Calculations on Ti2IrAl (space group F-43m) with DFT-r2SCAN yield an average QTAIM charge of Ti of 1.11 e, an average QTAIM charge of Ir of -3.59 e and an average QTAIM charge of Al of 1.38 e.

With DFT-r2SCAN, we obtain for RhGaF₆ (space group R3̄) an average QTAIM charge of Ga of 2.23 e, an average QTAIM charge of Rh of 1.75 e and an average QTAIM charge of F of -0.66 e.

With DFT-r2SCAN, we obtain for PtIrVTa (space group Pmmm) an average QTAIM charge of Ta of 1.38 e, an average QTAIM charge of V of 1.10 e, an average QTAIM charge of Ir of -1.19 e and an average QTAIM charge of Pt of -1.29 e.

With DFT-r2SCAN, we obtain for AuZr₂ (space group C2/m) an average QTAIM charge of Zr of 0.78 e and an average QTAIM charge of Au of -1.55 e.

Calculations on RuAlSi (space group P-1) with DFT-r2SCAN yield an average QTAIM charge of Ru of -1.84 e, an average QTAIM charge of Al of 2.01 e and an average QTAIM charge of Si of -0.17 e.

Calculations on VMg₆H₁₆ (space group Fm3̄m) with DFT-r2SCAN yield an average QTAIM charge of Mg of 1.70 e, an average QTAIM charge of V of 1.39 e and an average QTAIM charge of H of -0.73 e.

With DFT-r2SCAN, we obtain for Y3Cu4Si4 (space group Immm) an average QTAIM charge of Y of 1.73 e, an average QTAIM charge of Cu of -0.60 e and an average QTAIM charge of Si of -0.70 e.

With r²SCAN+rVV10, we obtain for ordered CdSe₀.₂₅S₀.₇₅ (space group Pmn2₁) an average QTAIM charge of Cd of 0.91 e, an average QTAIM charge of Se of -0.83 e and an average QTAIM charge of S of -0.94 e.